monoclinic ordered W<sub>0.25</sub>Mo<sub>0.75</sub> (P2/m, monoclinic)
functional: r2SCAN meta-GGA
unit-cell volume (4 atoms): 63.06 Å³
volume per atom: 15.76 Å³

Th2Pt2In (P4/mbm)
functional: r2SCAN meta-GGA
volume of the conventional unit cell (Z = 2): 241.2 Å³

Cu3AsS4 (P-43m)
functional: r2SCAN meta-GGA
unit-cell volume: 145.4 Å³
number of formula units Z: 1

rhombohedral Cd1 S2 Se3 Zn4 (R3m, rhombohedral)
functional: DFT (PBEsol)
unit cell volume (hexagonal axes): 664.4 Å³
number of formula units Z: 3

AlB3N4 (Pmm2)
functional: DFT-LDA
volume of the conventional unit cell (Z = 1): 77.58 Å³

Sb6SSe3Te5 (Cm)
functional: rVV10
unit cell volume: 936.6 Å³
number of formula units Z: 2

cubic Bi1 Pu4 Sb3 (Pm-3m, cubic)
functional: rVV10
unit cell volume (Z = 1): 258.2 Å³

orthorhombic Fe1 Ga5 Ir6 (Immm, orthorhombic)
functional: r2SCAN meta-GGA
volume of the unit cell: 330.5 Å³
number of atoms in the cell: 24
volume per atom: 13.77 Å³

rhombohedral Ir7 La3 Rh2 (R-3m, rhombohedral)
functional: r2SCAN meta-GGA
conventional cell volume (hexagonal axes): 661.7 Å³
number of atoms in the cell: 36

orthorhombic cesium vanadium trioxide (Pbcm, orthorhombic)
functional: AM05
remark: it relaxed far from the starting structure
unit-cell volume (20 atoms): 454.4 Å³

tetragonal As2 Au1 In3 Te2 (P-4m2, tetragonal)
functional: r²SCAN+D4+SOC
cell volume V: 244.0 Å³
number of atoms in the cell: 8

tetragonal As1 W1 (I4<sub>1</sub>md, tetragonal)
functional: DFT-LDA
cell volume: 125.7 Å³
number of formula units Z: 4
volume per atom: 15.71 Å³

monoclinic Be2 Ge1 O4 (P2<sub>1</sub>/c, monoclinic)
functional: HSE06 hybrid DFT
volume of the conventional unit cell (Z = 4): 264.9 Å³

tetragonal ordered Mg<sub>0.8</sub>Zn<sub>0.2</sub>S (I4/m, tetragonal)
functional: r2SCAN meta-GGA
unit cell volume (20 atoms): 347.0 Å³

triclinic O24 Sb14 W1 (P1, triclinic)
functional: r²SCANh
cell volume: 710.6 Å³
number of formula units Z: 1

orthorhombic Fe1 Mn1 Ni5 Pt1 (Amm2, orthorhombic)
functional: HSEsol
unit cell volume (16 atoms): 186.6 Å³

tetragonal cesium tetrafluoromanganate(II) (I4/mmm, tetragonal)
functional: MACE-MPA-0 (machine-learned potential)
unit cell volume (14 atoms): 294.8 Å³
volume per atom: 21.06 Å³

cubic Hf1 In1 Pd1 Rh1 (F-43m, cubic)
functional: r2SCAN meta-GGA
unit cell volume: 274.1 Å³
number of atoms in the cell: 16
volume per atom: 17.13 Å³

cubic Mg1 Pt1 Si1 (F-43m, cubic)
functional: PBEsol+SOC
cell volume V: 206.4 Å³
number of atoms in the cell: 12

orthorhombic Cu2 Mg3 Y2 (Cmmm, orthorhombic)
functional: DFT (PBEsol)
unit cell volume: 304.4 Å³
number of atoms in the cell: 14

AsSb (C2/m)
functional: r2SCAN meta-GGA
unit-cell volume: 217.2 Å³
number of atoms in the cell: 8

rhombohedral In1 Te2 Y1 (R-3m, rhombohedral)
functional: SevenNet-l3i5 (machine-learned potential)
volume of the unit cell (hexagonal axes, Z = 3): 427.3 Å³

tetragonal Au2 In1 Zr3 (P4/mmm, tetragonal)
functional: PET-MAD-S 1.6 (machine-learned potential)
conventional cell volume: 122.2 Å³
number of formula units Z: 1

orthorhombic C1 Tl1 Zr3 (Cmcm, orthorhombic)
functional: r2SCAN meta-GGA
cell volume (20 atoms): 385.2 Å³

VSe2 (P-3m1)
functional: PBE+D3(BJ)
remark: not the ground state
unit cell volume (Z = 1): 56.40 Å³

brannerite-type zinc metavanadate
functional: r2SCAN meta-GGA
unit cell volume: 200.3 Å³
number of formula units Z: 2

Ag2ZnSiS4 (Pc)
functional: r²SCAN+D3(BJ)-ATM
cell volume V: 329.1 Å³
number of formula units Z: 2

monoclinic O7 Sc1 Si2 Y1 (C2, monoclinic)
functional: PET-MAD-S 1.6 (machine-learned potential)
conventional cell volume: 267.7 Å³
number of formula units Z: 2

tetragonal Al1 La2 O6 Sc1 (I4/m, tetragonal)
functional: DFT (PBEsol)
volume of the unit cell: 237.0 Å³
number of atoms in the cell: 20

cubic zinc fluorotitanate (Fm-3m, cubic)
functional: HSE06 hybrid DFT
cell volume (Z = 4): 471.4 Å³

cubic Al1 Li1 Si1 (F-43m, cubic)
functional: r2SCAN meta-GGA
cell volume (12 atoms): 206.9 Å³
volume per atom: 17.24 Å³

monoclinic calcium dioxide (C2/c, monoclinic)
functional: DFT (PBEsol)
unit-cell volume: 145.2 Å³
number of atoms in the cell: 12
volume per atom: 12.10 Å³